We ran r2SCAN+rVV10 on InAlAs2 in R3m, No. 160 and found that its phonon entropy at 50 K is 16.8 J/(mol K), its phonon entropy at 100 K is 45.6 J/(mol K), its phonon entropy at 200 K is 94.8 J/(mol K), its phonon entropy at 298 K is 130.0 J/(mol K), its phonon entropy at 600 K is 196.4 J/(mol K) and its phonon entropy at 1000 K is 246.8 J/(mol K).
When the (110) surface plane of Rh3CoGa4 in P4/mmm, No. 123 (4.2 Å thick film) is calculated with PBEsol+DMFT, the coefficient of the T-linear term in the electronic heat capacity is 52.448 mJ/(mol K²).
We ran PBEsol+DMFT on Hf2ZrTi3Sn3 in Amm2, No. 38 and found that its coefficient of the T-linear term in the electronic heat capacity is 13.572 mJ/(mol K²).
As measured, Nd2Zr2O7 (Fd-3m) has a heat capacity of 223.39 J/(mol K) (298 K). We ran PBEsol, quasi-harmonic to first order, at constant pressure, with the electrons' part, if any on pyrochlore Nd2Zr2O7 and found that its isobaric heat capacity Cp at 300 K (PBEsol) is 228 J/(mol K).
We ran r2SCAN on Ca2NAt in R-3m, No. 166 and found that its phonon entropy at 50 K is 17.2 J/(mol K), its phonon entropy at 100 K is 47.6 J/(mol K), its phonon entropy at 200 K is 97.6 J/(mol K), its phonon entropy at 298 K is 132.4 J/(mol K), its phonon entropy at 600 K is 199.2 J/(mol K) and its phonon entropy at 1000 K is 249.6 J/(mol K).
When C15 ZrCo2 (+0.5% biaxial strain parallel to (001)) is calculated with PBEsol+DMFT, the coefficient of the T-linear term in the electronic heat capacity is 13.572 mJ/(mol K²).
When RbH2Cl3 in C2/c is calculated with r2SCAN, the constant-volume heat capacity (Cv, 50 K) is 63.6 J/(mol K), the constant-volume heat capacity (Cv, 100 K) is 85.2 J/(mol K), the constant-volume heat capacity (Cv, 200 K) is 101.4 J/(mol K), the constant-volume heat capacity (Cv, 298 K) is 112.2 J/(mol K), the constant-volume heat capacity (Cv, 600 K) is 130.2 J/(mol K) and the constant-volume heat capacity (Cv, 1000 K) is 139.8 J/(mol K).
When Y4PdAg3 in Pmm2, No. 25 is calculated with r2SCAN, the convex hull distance ΔE_hull is 16 meV per atom, the E_coh per atom is 4.11 eV per atom, the electronic density of states at the Fermi level N(EF) is 0.66 per eV per atom, the γ_bare is 12.48 mJ/(mol K²) and the density is 6.78 g/cc.
We ran r2SCAN on TaAuZn2 in P4/mmm, No. 123 and found that its convex hull distance ΔE_hull is 74 meV per atom, its E_coh per atom is 3.70 eV per atom, its electronic density of states at the Fermi level N(EF) is 0.28 per eV per atom, its γ_bare is 2.64 mJ/(mol K²), its density is 13.46 g/cc and its formation energy per atom including spin-orbit coupling is -0.121 eV per atom.
When Ru2IrAg in Pmmm is calculated with PBEsol, the lowest q = 0 optical phonon frequency ν_opt (minus sign if imaginary) is 116.7 cm⁻¹, the isotropically averaged linear thermal expansion coefficient (TEC) at 300 K is 8.195 10⁻⁶/K, the Grüneisen parameter at 300 K is 2.051, the isobaric heat capacity at 300 K is 99.36 J/(mol K) and the entropy at 298.15 K is 136.48 J/(mol K).
When PtRhCo8 in P4/m is calculated with PBEsol+DMFT, the coefficient of the T-linear term in the electronic heat capacity is 148.2 mJ/(mol K²).
When SrCuMnS3 in P2_1/m, No. 11 is calculated with r2SCAN, the convex hull distance ΔE_hull is 59 meV per atom, the E_coh per atom is 4.20 eV per atom, the electronic density of states at the Fermi level N(EF) is 0.40 per eV per atom, the γ_bare is 5.64 mJ/(mol K²) and the density is 4.35 g/cc.
When Ru3Ga in Pm-3m is calculated with PBEsol+DMFT, the coefficient of the T-linear term in the electronic heat capacity is 21.136 mJ/(mol K²).
When K3Na2TlF9 in P-3m1, No. 164 is calculated with r2SCAN, the convex hull distance ΔE_hull is 68 meV per atom, the E_coh per atom is 3.49 eV per atom, the electronic density of states at the Fermi level N(EF) is 0.69 per eV per atom, the γ_bare is 24.3 mJ/(mol K²), the density is 3.66 g/cc and the formation energy per atom including spin-orbit coupling is -2.506 eV per atom.
We ran r2SCAN+rVV10 on La4Br5Cl in C2/m and found that its convex hull distance ΔE_hull is 45 meV per atom, its E_coh per atom is 4.48 eV per atom, its electronic density of states at the Fermi level N(EF) is 0.32 per eV per atom, its γ_bare is 7.6 mJ/(mol K²) and its density is 5.33 g/cc.
When V4AlSn in P4/mmm, No. 123 (double counting: fixed, bands: r2scan, kelvin: 600) is calculated with r2SCAN+DMFT at 600 K with a fixed double counting, the magnetic-ion character at the poorer band edge in DMFT, set to 0 if gapless or if a wide band determines the gap is 0.00 % and the electronic heat capacity coefficient by DMFT is 11.04 mJ/(mol K²).
We ran r2SCAN+rVV10 on HgCdS2 in R3m, No. 160 and found that its phonon entropy at 50 K is 42.0 J/(mol K), its phonon entropy at 100 K is 77.2 J/(mol K), its phonon entropy at 200 K is 129.6 J/(mol K), its phonon entropy at 298 K is 165.6 J/(mol K), its phonon entropy at 600 K is 232.8 J/(mol K) and its phonon entropy at 1000 K is 283.2 J/(mol K).
When RhNi4 in I4/mmm (+2% biaxial strain in the (001) plane, other dimensions held) is calculated with PBEsol+DMFT, the coefficient of the T-linear term in the electronic heat capacity is 60.40 mJ/(mol K²).
We ran r2SCAN on MoMn3Ni12 in P4/mmm and found that its convex hull distance ΔE_hull is 17 meV per atom, its E_coh per atom is 4.60 eV per atom, its electronic density of states at the Fermi level N(EF) is 0.53 per eV per atom, its γ_bare is 19.8 mJ/(mol K²) and its density is 8.86 g/cc.
When Mn5Ge3 in P6_3/mcm, No. 193 is calculated with r2SCAN, the constant-volume heat capacity (Cv, 50 K) is 44.0 J/(mol K), the constant-volume heat capacity (Cv, 100 K) is 116.0 J/(mol K), the constant-volume heat capacity (Cv, 200 K) is 170.4 J/(mol K), the constant-volume heat capacity (Cv, 298 K) is 185.6 J/(mol K), the constant-volume heat capacity (Cv, 600 K) is 196.0 J/(mol K) and the constant-volume heat capacity (Cv, 1000 K) is 198.4 J/(mol K).
We ran r2SCAN+rVV10 on C5H5Cs in Pnma, No. 62 and found that its constant-volume heat capacity (Cv, 50 K) is 37 J/(mol K), its constant-volume heat capacity (Cv, 100 K) is 59 J/(mol K), its constant-volume heat capacity (Cv, 200 K) is 82 J/(mol K), its constant-volume heat capacity (Cv, 298 K) is 110 J/(mol K), its constant-volume heat capacity (Cv, 600 K) is 175 J/(mol K) and its constant-volume heat capacity (Cv, 1000 K) is 216 J/(mol K).
We ran r2SCAN on Ag2Au5Zn in I4/mmm, No. 139 and found that its convex hull distance ΔE_hull is 11 meV per atom, its E_coh per atom is 3.14 eV per atom, its electronic density of states at the Fermi level N(EF) is 0.29 per eV per atom, its γ_bare is 5.44 mJ/(mol K²), its density is 15.45 g/cc and its formation energy per atom including spin-orbit coupling is -0.106 eV per atom.
We ran PBEsol+DMFT on TiAgAl3 in P3m1, No. 156 (external pressure of 20 GPa) and found that its coefficient of the T-linear term in the electronic heat capacity is 7.490 mJ/(mol K²).
When Ni2AgCuIn8 in P422 is calculated with PBEsol+DMFT, the coefficient of the T-linear term in the electronic heat capacity is 15.37 mJ/(mol K²).
When Yb2ZnOsO6 in C2/m, No. 12 is calculated with r2SCAN, the convex hull distance ΔE_hull is 81 meV per atom, the E_coh per atom is 5.39 eV per atom, the electronic density of states at the Fermi level N(EF) is 0.97 per eV per atom, the γ_bare is 22.8 mJ/(mol K²), the density is 9.90 g/cc and the formation energy per atom including spin-orbit coupling is -2.338 eV per atom.
When Ca2NiIr3As4 in P-4m2, No. 115 is calculated with r2SCAN, the convex hull distance ΔE_hull is 93 meV per atom, the E_coh per atom is 4.80 eV per atom, the electronic density of states at the Fermi level N(EF) is 0.43 per eV per atom, the γ_bare is 10.1 mJ/(mol K²), the density is 9.44 g/cc and the formation energy per atom including spin-orbit coupling is -0.631 eV per atom.
When Ca2HfZrSb4 in P2/m is calculated with r2SCAN+rVV10, the convex hull distance ΔE_hull is 0.0 meV per atom, the E_coh per atom is 4.49 eV per atom, the electronic density of states at the Fermi level N(EF) is 0.19 per eV per atom, the γ_bare is 3.60 mJ/(mol K²), the density is 6.26 g/cc and the formation energy per atom including spin-orbit coupling is -0.956 eV per atom.
We ran r2SCAN on PtAu4Zn5 in P4/mmm and found that its convex hull distance ΔE_hull is 21 meV per atom, its E_coh per atom is 2.96 eV per atom, its electronic density of states at the Fermi level N(EF) is 0.26 per eV per atom, its γ_bare is 6.2 mJ/(mol K²), its density is 14.18 g/cc and its formation energy per atom including spin-orbit coupling is -0.288 eV per atom.
When B3P2Sb in P3m1, No. 156 is calculated with PET-OMAD-S (machine-learned potential), the lowest q = 0 optical phonon frequency ν_opt (minus sign if imaginary) is 71.40 cm⁻¹, the isotropically averaged linear thermal expansion coefficient (TEC) at 300 K is 2.554 10⁻⁶/K, the Grüneisen parameter at 300 K is 0.519, the isobaric heat capacity at 300 K is 99.36 J/(mol K) and the entropy at 298.15 K is 93.06 J/(mol K).
We ran r2SCAN on Fe4Rh in C2/m, No. 12 and found that its convex hull distance ΔE_hull is 54 meV per atom, its E_coh per atom is 4.90 eV per atom, its electronic density of states at the Fermi level N(EF) is 0.42 per eV per atom, its γ_bare is 4.95 mJ/(mol K²) and its density is 8.69 g/cc.
When Sr2ZrIrO6 in P2_1/c, No. 14 is calculated with r2SCAN, the convex hull distance ΔE_hull is 0.0 meV per atom, the E_coh per atom is 6.07 eV per atom, the electronic density of states at the Fermi level N(EF) is 0.36 per eV per atom, the γ_bare is 8.5 mJ/(mol K²), the density is 7.06 g/cc and the formation energy per atom including spin-orbit coupling is -2.741 eV per atom.
When Ba2Cu3ZnGe4 in P-4m2 is calculated with r2SCAN, the convex hull distance ΔE_hull is 71 meV per atom, the E_coh per atom is 3.61 eV per atom, the electronic density of states at the Fermi level N(EF) is 0.40 per eV per atom, the γ_bare is 9.5 mJ/(mol K²) and the density is 6.72 g/cc.